First-principles data

Within r2SCAN with HSE06 band edges, a N-on-O substitution (NO) in SrTiSiO5 (space group C2/c) (Wyckoff position 8f (0.19, 0.43, 0.9), at the chemical potential limit most favorable to the defect) (remark: further charges may be stable) is found to have a formation energy with Fermi level in mid gap of 2.33 eV.
Within MACE-MPA-0+D3(BJ) (machine-learned potential), a freestanding sheet of WMoSe2Te2 (space group Cm) (1-layer slab) is found to have an energy of formation of -0.3 eV/atom.
A (001)-oriented film of LiCaAs (with a thickness of about 8 Å) was studied in r2SCAN, where its electron affinity equals 1.7 eV.
Within r2SCAN, a Nb2Cr2C3(001) slab (space group C2/m) (Cr termination above C) is found to have a surface energy of 2.1 J/m2.